Q: What does MACE-MPA-0+D3(BJ) (machine-learned potential) give for lutetium orthotantalate (space group #36)?
A: The ΔHf is -3.4 eV per atom.

Q: What does PBEsol+SOC give for Mn2PtPdNi2 (space group #123)?
A: The magnetic moment is 1.5 μ_B/atom.

Task: estimate the r2SCAN+rVV10 result for CsCl-type rubidium iodide.
Answer: mean Bader effective charge QB of Rb 0.82 e and mean Bader effective charge QB of I -0.82 e

Task: estimate the r²SCAN result for ZrPd3Au3 (space group P63/m).
Answer: NN Pd–Au separation 2.78 Å and NN Zr–Pd separation 2.82 Å

Q: What does r²SCAN give for Ti8GeSi7 (space group P-1)?
A: The shear elastic modulus is 101.9 GPa and the E-modulus is 250 GPa.

Q: What does SCAN give for RhPtNiAl3 (space group #99)?
A: The density of states within about 0.2 eV of the Fermi energy is 0.342 states/eV per atom.

Task: estimate the r2SCAN with spin–orbit coupling result for VWCoIr (space group #47).
Answer: Co orbital moment for magnetization along the c axis 0.065 μB

Task: estimate the r2SCAN+U+rVV10 result for Al2CrCl8 (space group #29).
Answer: conduction-band effective mass 30.00 m₀

Task: estimate the r²SCAN result for Ag2Sc2GeO6 (space group C2/m) (at 600 K).
Answer: a-axis phonon thermal conductivity κph 4.6 W/mK, κ_lat (b axis) 4.1 W/mK and lattice thermal conductivity along [001] 6.9 W/mK

Task: estimate the r²SCAN result for the 121Sb Mössbauer spectrum of BaPd4CuSb2 (space group #166).
Answer: δ(Sb) relative to InSb 1.56 mm/s, quadrupole coupling eQV_zz at the Sb site 1.28 mm/s, electric field gradient Vzz at Sb -2.92 ×10²¹ V/m² and EFG asymmetry (Sb) 0.00

Task: estimate the r²SCAN result for RhSbSe (space group #198).
Answer: hole Fröhlich mass 0.37 m₀ and Fröhlich effective mass for electrons 2.6 m₀

Q: What does PET-OMAD-S (machine-learned potential) give for Mg4AlSe5 (space group I4/mmm)?
A: The lowest Γ-point phonon frequency excluding acoustic modes (imaginary reported as negative) is 55.47 cm⁻¹.

Task: estimate the PBEsol result for PdGe2 (space group #64) (ε_[001] = +1.5%, uniaxial).
Answer: density of states within about 0.4 eV of the Fermi energy 0.354 states/eV per atom, E_strained − E_unstrained 1.645 meV per atom and uniaxial stress (tension positive) 1.921 GPa

Task: estimate the r2SCAN+rVV10 result for BaNiSb2 (space group #42).
Answer: bulk resistivity times mean free path along the axis where the product is largest 130 ×10⁻¹⁶ Ω m²

Task: estimate the r²SCAN result for BaAgAuS2 (space group #67).
Answer: static dielectric constant κ 22

Q: What does r²SCAN give for WRuB (space group #12)?
A: The shear elastic modulus is 137 GPa, the E-modulus is 362 GPa, the ν is 0.32, the D_calc is 14.2 g/cm^3, the bulk modulus is 334 GPa and the Ranganathan–Ostoja-Starzewski anisotropy index is 1.2.

Task: estimate the PBE0 result for In2O3 (space group C2/m) (+1.5% uniaxial strain along [100]).
Answer: computed electronic band gap 2.8 eV
Measurements on unstrained In2O3 (bixbyite, Ia-3) find a band gap of 2.9 eV (direct).

Task: estimate the r2SCAN+rVV10 result for a film of CoSi2 (110) [Fm-3m] on MgF2 (110) [P4_2/mnm].
Answer: closest atomic contact across the interface 2.17 Å and interface dipole 0.21 eV

Q: What does r²SCAN give for LaNiAg2 (space group #63)?
A: The width of the hyperbolic frequency range is 0.00 eV and the average interband ε₂ between 800 and 2500 nm is 34.

Q: What does r²SCAN give for ordered Ta0.5Nb0.5S2 (space group #164) (2/2 SL) (remark: doubtful: it includes the strain energy of another functional's geometry)?
A: The ΔHf is -1.2 eV per atom.

Q: What does r²SCAN give for Mg2Ru5SiB2 (space group #127)?
A: The electric field gradient Vzz at Mg is -0.61 ×10²¹ V/m², the EFG asymmetry (Mg) is 0.75, the magnitude of CQ(Mg) is 2.95 MHz, the highest pure quadrupole resonance frequency of magnesium is 0.814 MHz, the electric field gradient Vzz at Si is 2.48 ×10²¹ V/m² and the EFG asymmetry (Si) is 0.00.

Q: What does r2SCAN with spin–orbit coupling give for electrons in CdZn2O3 (space group Cc) (remark: The undoped crystal's own electrons and holes change the coefficient by 10 μV/K or more up to 10¹⁸ per cm³ at 900 K, and the second set's often at heavier doping and lower temperature too. Those values hang on the gap, and on giving electrons and holes the same relaxation time. r2SCAN usually makes a gap too narrow. HSE06 gives these bands a gap of 1.72 eV)?
A: The max. power factor/τ (T = 300 K) is 1.3 ×10¹⁰ W/(m K² s), the max. power factor/τ (T = 600 K) is 3.8 ×10¹⁰ W/(m K² s) and the max. power factor/τ (T = 900 K) is 7.1 ×10¹⁰ W/(m K² s).

Task: estimate the r²SCAN result for Na4Ga3Ge3O12Br (space group #218) (temperature: 300 K).
Answer: 50% quantile of the κL-weighted phonon frequency distribution for a 100 nm grain size 44 cm⁻¹ and 90% quantile of the κL-weighted phonon frequency distribution for a 100 nm grain size 140 cm⁻¹

Q: What does r2SCAN-L give for BaIrGe (space group #198)?
A: The density of states within about 0.4 eV of the Fermi energy is 0.608 states/eV per atom.

Task: estimate the r2SCAN+rVV10 with HSE06 band edges result for MgAl2Se4 (0001) [R-3m]/TiO2 (101) [I4_1/amd].
Answer: valence band offset ΔEv (positive if lower in TiO2) 2.99 eV and conduction band offset ΔEc (positive if lower in TiO2) 1.36 eV

Task: estimate the r2SCAN+U result for LiTlPuCl5 (space group C2/c).
Answer: 6s-projected electron count per Tl site in the occupied bands 2.0, occupied Tl 6s band center relative to the valence band maximum -3.74 eV, 6p-projected electron count per Tl site in the occupied bands 0.6, 6d-projected electron count per Pu site in the occupied bands 1.7, 5f-projected electron count per Pu site in the occupied bands 5.2 and occupied Pu 5f band center relative to the valence band maximum -0.55 eV

Task: estimate the HSE06 result for BaScNi2Si2 (space group P4mm).
Answer: ΔHf -0.5 eV per atom

Task: estimate the r²SCAN result for a (010)-oriented surface of ordered CdSe0.75S0.25 (space group #31).
Answer: surface ionization potential 6.0 eV

Q: What does r²SCAN give for Sr3Ca4Zn (space group P4/mmm)?
A: The D_calc is 2.38 g/cm^3.

Q: What does r2SCAN+rVV10 give for the (110) surface of TaTe4 (space group P4/ncc) (ending in 2 Te over Te)?
A: The work function φ is 4.7 eV.

Q: What does HSE06 give for a (001)-oriented surface of Ga2SnSe4 (space group #66) (terminated by half a layer of Sn, with Se beneath, from the bulk band edges)?
A: The surface ionization potential is 5.5 eV.

Task: estimate the r2SCAN+rVV10 result for WTe3 (space group P21/c).
Answer: density of states at the Fermi level with spin-orbit coupling 0.22 per eV per atom